First-principles data

tetragonal ScW₂Al₄ (#139)
functional: HSE06
volume of the conventional unit cell (14 atoms): 230.0 Å³
volume per atom: 16.43 Å³

tetragonal SrPa₂O₆ (#139)
functional: r²SCAN
volume of the conventional unit cell: 247.0 Å³
number of formula units Z: 2

cubic Mg₃Ag₂Te₄ (#215)
functional: PBEsol
volume of the conventional unit cell: 271.9 Å³
number of formula units Z: 1

tetragonal strontium thioaluminate (#97)
functional: r²SCAN
volume of the conventional unit cell: 331.1 Å³
number of atoms in the cell: 14

rhombohedral In₃Al₂PSb₄ (#160)
functional: r2SCAN+SOC
volume of the conventional unit cell (hexagonal axes): 925.3 Å³
number of formula units Z: 3
volume per atom: 30.84 Å³

Au3Ag8 (C2/m)
functional: r²SCAN
volume of the conventional unit cell (22 atoms): 381.3 Å³

Sb (Pm-3m)
functional: r2SCAN+D3(BJ)
volume of the conventional unit cell: 28.76 Å³
number of atoms in the cell: 1

tetragonal ZrSn₃O₆ (#123)
functional: PBEsol
volume of the conventional unit cell (10 atoms): 137.4 Å³

hexagonal SnClI₃ (#186)
functional: r2SCAN+D3(BJ)
volume of the conventional unit cell: 444.5 Å³
number of atoms in the cell: 10

Mn24Co5 (C2)
functional: r²SCAN
volume of the conventional unit cell: 774.9 Å³
number of atoms in the cell: 58

HfZr4N (C2/c)
functional: r²SCAN
volume of the conventional unit cell (Z = 4): 478.3 Å³
volume per atom: 19.93 Å³

SrBeSi (P63/mmc)
functional: r²SCAN
volume of the conventional unit cell: 129.7 Å³
number of formula units Z: 2